{"formula": "triclinic Ga3AlN2As2", "sg": "P1, No. 1", "xc": "r2SCAN", "unit-cell volume [Å³]": 131.4, "number of atoms in the cell": 8}
{"formula": "monoclinic Li4Ba3Si2N6", "sg": "C2/m, No. 12", "xc": "r2SCAN+rVV10", "unit-cell volume (30 atoms) [Å³]": 398.4, "volume per atom [Å³]": 13.28}
{"formula": "orthorhombic RhIr3", "sg": "Fmmm, No. 69", "xc": "r2SCAN+SOC", "unit-cell volume (Z = 4) [Å³]": 225.4, "volume per atom [Å³]": 14.09}
{"formula": "chalcopyrite AgGaS2", "sg": "I-42d", "xc": "PET-OMAD-S (machine-learned potential)", "unit-cell volume (16 atoms) [Å³]": 335.4}
{"formula": "cubic Mg3ZnS4", "sg": "Pm-3m, No. 221", "xc": "SevenNet-l3i5 (machine-learned potential)", "unit-cell volume [Å³]": 141.2, "number of atoms in the cell": 8}
{"formula": "MgTaGe", "sg": "P4/nmm", "xc": "PET-OMat-S (machine-learned potential)", "unit-cell volume [Å³]": 113.1, "number of atoms in the cell": 6, "volume per atom [Å³]": 18.85}
{"formula": "NaCl-type CuI", "xc": "PBE+D2", "unit-cell volume [Å³]": 178.6, "number of atoms in the cell": 8}
{"formula": "orthorhombic Mg2Pd2Al", "sg": "Immm, No. 71", "xc": "EAM (force field)", "remark": "doubtful: it relaxed to a cell whose proportions differ from the given one's by over 8%", "unit-cell volume [Å³]": 191.8, "number of formula units Z": 2, "volume per atom [Å³]": 19.18}
{"formula": "trigonal WZr2S2Se4", "sg": "P3m1, No. 156", "xc": "rev-vdW-DF2", "unit-cell volume (9 atoms) [Å³]": 207.9}
{"formula": "hexagonal NaO", "sg": "P-62m, No. 189", "xc": "PBEsol", "unit-cell volume (12 atoms) [Å³]": 147.7}
{"formula": "ZrTeS4", "sg": "P2/m", "xc": "PET-MAD-S 1.6+D3(BJ) (machine-learned potential)", "unit-cell volume [Å³]": 142.6, "number of atoms in the cell": 6}
{"formula": "trigonal Mn2Co3Ge", "sg": "P-3m1, No. 164", "xc": "MACE-MPA-0 (machine-learned potential)", "unit-cell volume [Å³]": 71.00, "number of atoms in the cell": 6}
{"formula": "monoclinic BaBi2O4", "sg": "C2/m, No. 12", "xc": "LDA", "unit-cell volume [Å³]": 498.0, "number of formula units Z": 4, "volume per atom [Å³]": 17.79}
{"formula": "CaZnSi", "sg": "P63/mmc", "xc": "PBEsol", "unit-cell volume (Z = 2) [Å³]": 122.2}
{"formula": "triclinic HgTeCl", "sg": "P-1, No. 2", "xc": "PET-OMAD-S+D3(BJ) (machine-learned potential)", "unit-cell volume (6 atoms) [Å³]": 172.4, "volume per atom [Å³]": 28.74}
{"formula": "tetragonal AgPbTeF", "sg": "P4/nmm, No. 129", "xc": "rev-vdW-DF2", "unit-cell volume [Å³]": 186.4, "number of atoms in the cell": 8}
{"formula": "hexagonal LaRu3Si2", "sg": "P6/mmm, No. 191", "xc": "PBEsol", "unit-cell volume [Å³]": 97.98, "number of atoms in the cell": 6}
{"formula": "NaLiSn2Br6", "sg": "R3", "xc": "PBEsol", "unit-cell volume (hexagonal axes) [Å³]": 909.2, "number of formula units Z": 3}
{"formula": "tetragonal Mn6CuAl", "sg": "P4/mmm, No. 123", "xc": "MACE-MPA-0 (machine-learned potential)", "unit-cell volume (8 atoms) [Å³]": 99.71}
{"formula": "rhombohedral CaSnF6", "sg": "R-3, No. 148", "xc": "PET-OMat-S (machine-learned potential)", "unit-cell volume (hexagonal axes) [Å³]": 441.3, "number of formula units Z": 3}
{"formula": "hexagonal CrNb14N15", "sg": "P-62m, No. 189", "xc": "r2SCAN", "unit-cell volume (30 atoms) [Å³]": 340.5}
{"formula": "Cs2AgAuBr6", "sg": "I4/mmm", "xc": "r2SCAN", "unit-cell volume [Å³]": 687.7, "number of atoms in the cell": 20}
{"formula": "CsGeSbI6", "sg": "P312", "xc": "PBE0", "unit-cell volume [Å³]": 458.8, "number of formula units Z": 1}
{"formula": "tetragonal ScBiAl2O6", "sg": "P4/mmm, No. 123", "xc": "PBEsol", "unit-cell volume [Å³]": 100.1, "number of atoms in the cell": 10}
{"formula": "rhombohedral CaMgBiI", "sg": "R-3m, No. 166", "xc": "PBEsol+D3", "unit-cell volume (hexagonal axes, 24 atoms) [Å³]": 786.7, "volume per atom [Å³]": 32.78}
{"formula": "La2AgCuW4O16", "sg": "P1", "xc": "HSE06", "unit-cell volume (Z = 1) [Å³]": 331.0, "volume per atom [Å³]": 13.79}
{"formula": "CaPdF6", "sg": "R-3m", "xc": "r2SCAN+rVV10", "unit-cell volume (hexagonal axes) [Å³]": 287.0, "number of formula units Z": 3}
{"formula": "defect chalcopyrite HgIn2Te4", "sg": "I-4, No. 82", "xc": "PET-OMAD-S (machine-learned potential)", "unit-cell volume [Å³]": 480.6, "number of atoms in the cell": 14, "volume per atom [Å³]": 34.33}
{"formula": "tetragonal Ti4Cr4CN3", "sg": "I4mm, No. 107", "xc": "r2SCAN", "unit-cell volume [Å³]": 250.2, "number of atoms in the cell": 24}
{"formula": "Sr11GeV24O72", "sg": "Pm", "xc": "r2SCAN", "unit-cell volume (108 atoms) [Å³]": 1349}
{"formula": "rhombohedral Zn3Al5", "sg": "R-3m, No. 166", "xc": "LDA", "unit-cell volume (hexagonal axes, 24 atoms) [Å³]": 359.3, "volume per atom [Å³]": 14.97}
{"formula": "NaFeCrO4", "sg": "P4322", "xc": "PBE+U", "unit-cell volume [Å³]": 313.6, "number of atoms in the cell": 28, "volume per atom [Å³]": 11.20}